Crystal & Symmetry & Theory & Remark & Result \\
\hline
VMn8 & I4/mmm & DFT-PBEsol & - & unit-cell volume 193.0 Å³; number of formula units Z 2 \\
Th2Se4SCl & Pmm2 & r2SCAN+rVV10 & - & conventional cell volume 218.2 Å³; number of atoms in the cell 8; volume per atom 27.28 Å³ \\
Zn4HgS4Te & Cm & MACE-MPA-0 (machine-learned potential) & - & conventional cell volume 456.9 Å³; number of atoms in the cell 20 \\
m-hafnia & - & DFT-PBE & - & unit cell volume (12 atoms) 137.6 Å³ \\
MgZnGe & P4/nmm & DFT (r2SCAN) & - & unit-cell volume 107.6 Å³; number of atoms in the cell 6 \\
Cs3RbNi2O4 & Amm2 & r2SCAN50 & - & unit-cell volume 502.9 Å³; number of formula units Z 2 \\
BaMgAlSn2 & I-4m2 & DFT (r2SCAN) & - & unit-cell volume (10 atoms) 284.5 Å³ \\
GeSi3O8 & Immm & PET-OMat-S+D3(BJ) (machine-learned potential) & - & cell volume 199.5 Å³; number of formula units Z 2 \\
V2Sb24O41 & P222 & DFT (r2SCAN) & - & unit cell volume (Z = 1) 1021 Å³ \\
SrSnO3 (strontium stannate) & R-3c & vdW-DF3-opt1 & - & cell volume V (hexagonal axes, 30 atoms) 401.0 Å³ \\
NaLiFeO3 & Fdd2 & r2SCAN+U & - & conventional cell volume (Z = 16) 939.8 Å³; volume per atom 9.790 Å³ \\
TiHg2 & P6/mmm & r2SCAN+rVV10 & - & unit cell volume 59.37 Å³; number of formula units Z 1 \\
HfNiGe2 & Pmn21 & DFT-PBEsol & - & cell volume V (Z = 2) 125.1 Å³; volume per atom 15.64 Å³ \\
Sc2Fe2C3 & C2/m & DFT (r2SCAN) & - & unit-cell volume (14 atoms) 160.3 Å³ \\
dhcp palladium & - & TPSS & - & unit cell volume 59.65 Å³; number of atoms in the cell 4; volume per atom 14.91 Å³ \\
ceria (cerium dioxide) & - & DFT (r2SCAN) & - & unit cell volume (Z = 4) 160.5 Å³ \\
alpha-BaAl2Ge2 & - & DFT-PBE & - & unit cell volume (20 atoms) 490.0 Å³ \\
MgMoO4 (magnesium molybdate) & P4/nbm & PET-OMat-S (machine-learned potential) & - & unit-cell volume 132.8 Å³; number of formula units Z 2; volume per atom 11.06 Å³ \\
MoCo3Si5 & I-4m2 & DFT-PBEsol & - & unit-cell volume (18 atoms) 234.6 Å³; volume per atom 13.03 Å³ \\
Cu7S3Cl4 & Cm & DFT (r2SCAN) & - & volume of the unit cell 523.6 Å³; number of atoms in the cell 28; volume per atom 18.70 Å³ \\
HfTaAl2 & I4/mmm & DFT (r2SCAN) & - & cell volume V 139.8 Å³; number of atoms in the cell 8 \\
CuIn4 & Pm-3m & SOGGA & - & unit cell volume (Z = 1) 124.7 Å³ \\
RbSeS2 & P1 & DFT (r2SCAN) & doubtful: it relaxed to a cell whose proportions differ from the given one's by over 8% & unit cell volume 254.4 Å³; number of atoms in the cell 8 \\
InAl3N4 & Cm & DFT (r2SCAN) & - & unit-cell volume 185.9 Å³; number of atoms in the cell 16 \\